Computed values

Task: estimate the PBE result for osbornite (titanium(III) nitride).
Answer: unit-cell volume 76.89 Å³ and number of formula units Z 4

Task: estimate the r2SCAN result for Ba₂₄NiMo₇O₄₈ (barium nickel molybdenum oxide) (P1).
Answer: unit-cell volume 1287 Å³ and number of atoms in the cell 80

Q: What does RPBE give for Ba3ZnSb2O9 (P63/mmc)?
A: The unit-cell volume (Z = 2) is 462.9 Å³ and the volume per atom is 15.43 Å³.

Q: What does PBEsol+D3 give for RbK₂CuSe₂ (rubidium potassium copper selenide) (I4/mmm)?
A: The unit-cell volume (Z = 2) is 429.2 Å³.

Q: What does spline MEAM (force field) give for hexagonal diamond Si (P63/mmc)?
A: The unit-cell volume is 80.27 Å³ and the number of atoms in the cell is 4.

Task: estimate the r2SCANh result for CrNbO₄ (chromium orthoniobate) (Pbcn).
Answer: unit-cell volume 251.8 Å³, number of formula units Z 4 and volume per atom 10.49 Å³

Q: What does r2SCAN give for intermetallic Rh₃PtNi₂Al₆ (P4mm)?
A: The unit-cell volume (12 atoms) is 155.3 Å³ and the volume per atom is 12.94 Å³.

Q: What does r2SCAN give for V₆N (vanadium nitride) (P3̄1m)?
A: The unit-cell volume (7 atoms) is 86.62 Å³.

Q: What does PBEsol give for intermetallic Mg₄Nb₂PdAu₅ (I4/mmm)?
A: The unit-cell volume (24 atoms) is 403.7 Å³.

Task: estimate the r2SCAN result for wurtzite boron monophosphide (P6₃mc).
Answer: unit-cell volume 46.55 Å³ and number of atoms in the cell 4

Q: What does PBEsol give for VN4 (P-1) (remark: not the ground state)?
A: The unit-cell volume (5 atoms) is 40.07 Å³.

Task: estimate the PBE+U result for NiTlOF₃ (P2₁).
Answer: unit-cell volume 163.4 Å³ and number of atoms in the cell 12

Q: What does r2SCAN give for AlB2-type scandium diboride?
A: The unit-cell volume (3 atoms) is 30.15 Å³ and the volume per atom is 10.05 Å³.

Task: estimate the PBEsol result for Y₂Se₃ (diyttrium triselenide) (C2/m).
Answer: unit-cell volume 555.3 Å³ and number of formula units Z 4

Q: What does r2SCAN give for BeAl₂S₄ (beryllium aluminum sulfide) (I4̄)?
A: The unit-cell volume (14 atoms) is 268.0 Å³.

Task: estimate the BEEF-vdW result for intermetallic Ca₃Li₂Al (P4/mmm).
Answer: unit-cell volume (6 atoms) 174.8 Å³